| formula | symmetry | method | result |
|---|---|---|---|
| B3 aluminium antimonide | - | at 0 K, r²SCAN | largest clamped Pockels coefficient r 2.21 pm/V; clamped n³r over the permittivity along the field in the best direction 6.24 pm/V; largest clamped n³r 71.9 pm/V |
| CdAsP | Pna21, No. 33 | at 0 K, r²SCAN | largest clamped Pockels coefficient r 2.75 pm/V; clamped n³r over the permittivity along the field in the best direction 7.11 pm/V; largest clamped n³r 86.0 pm/V |
| cadmium beryllium sulfide (CdBeS2) | Pna21, No. 33 | at 0 K, PBEsol | largest clamped Pockels coefficient r 1.45 pm/V; largest clamped n³r 21.4 pm/V; largest clamped n³r over the permittivity along the field 2.27 pm/V |